Calculated properties

With PET-MAD-S 1.6 (machine-learned potential), we obtain for CsKH2I4 [No. 97] a unit cell volume of 621.9 Å³ and a number of atoms in the cell of 16.
Calculations on Pd8B3C [No. 89] with MS0 yield a cell volume of 138.7 Å³, a number of atoms in the cell of 12 and a volume per atom of 11.56 Å³.
With PET-OMat-S (machine-learned potential), we obtain for Ru5Ni [Pmn21] a cell volume (Z = 2) of 160.3 Å³ and a volume per atom of 13.36 Å³.
Calculations on N2S3O [Cc] with r²SCAN+rVV10 yield a conventional cell volume (24 atoms) of 434.2 Å³.
Calculations on HfNiBe [No. 189] with r2SCAN meta-GGA yield a unit cell volume (9 atoms) of 117.7 Å³ and a volume per atom of 13.08 Å³.
With HSE06 hybrid DFT, we obtain for ZnInAsS [No. 160] a cell volume (hexagonal axes) of 294.1 Å³ and a number of atoms in the cell of 12.
Calculations on Nb3Ru4Al [No. 139] with r²SCAN+SOC yield a volume of the unit cell of 242.1 Å³ and a number of formula units Z of 2.
Calculations on KCuFe2O4 [No. 12] with r2SCAN meta-GGA yield a volume of the unit cell of 508.5 Å³ and a number of formula units Z of 4.
With revTPSS, we obtain for PtCuAl4 [No. 166] a cell volume (hexagonal axes) of 294.9 Å³ and a number of atoms in the cell of 18.
With PET-OMAD-S (machine-learned potential), we obtain for SiSeS [No. 24] a cell volume (12 atoms) of 283.4 Å³.
Calculations on NaLiZnCl4 [No. 82] with r²SCANh yield a unit-cell volume of 341.3 Å³ and a number of atoms in the cell of 14.
With SevenNet-0+D3(BJ) (machine-learned potential), we obtain for ZnIn2Se4 [No. 5] a unit-cell volume (14 atoms) of 375.1 Å³ and a volume per atom of 26.79 Å³.
With Stillinger-Weber (force field), we obtain for Si-III a unit cell volume of 286.4 Å³ and a number of atoms in the cell of 16.
Calculations on Y2Ag2TeS3 [Cm] with r2SCAN meta-GGA yield a unit cell volume (16 atoms) of 379.1 Å³.
Calculations on Ga4NP3 [No. 156] with GGA-PBEsol yield a volume of the unit cell (Z = 1) of 142.6 Å³ and a volume per atom of 17.82 Å³.
With r²SCAN+rVV10, we obtain for KBaCdPTe [Cmc21] a unit cell volume (Z = 4) of 678.6 Å³ and a volume per atom of 33.93 Å³.